Computed values

Crystal	Space group	Functional	Result
InNaO	#123	SevenNet-l3i5 (machine-learned potential)	unit cell volume (Z = 1) 49.54 Å³
Pt3Se4S2	R3	PBE+D3(BJ)	unit cell volume (hexagonal axes) 510.0 Å³; number of formula units Z 3
HgSn2Br6	C2/m	r2SCAN+rVV10	unit cell volume 549.9 Å³; number of formula units Z 2
CsCl-type YZn	-	GGA-PBE	volume of the conventional unit cell (Z = 1) 45.88 Å³
Y2PdSn3	#8	MACE-MPA-0 (machine-learned potential)	unit cell volume (12 atoms) 295.7 Å³
RbLiZrF6	#149	HSE	conventional cell volume (Z = 1) 158.1 Å³
Ta2SiN	#123	GGA-PBE	cell volume (Z = 1) 56.11 Å³; volume per atom 14.03 Å³
Cd6SeTe5	#8	Stillinger-Weber (force field)	unit cell volume (Z = 2) 788.6 Å³; volume per atom 32.86 Å³
CaPtGeSi2	#107	MACE-MPA-0 (machine-learned potential)	cell volume (Z = 2) 186.5 Å³
Ti2VSe6	C2/m	r2SCAN+rVV10	volume of the unit cell (18 atoms) 398.0 Å³
ZnSbTe	Pmn21	GGA-PBEsol	unit cell volume 153.4 Å³; number of formula units Z 2
BaNiO3-type BaTiSe3	-	GGA-PBEsol	unit-cell volume 246.8 Å³; number of formula units Z 2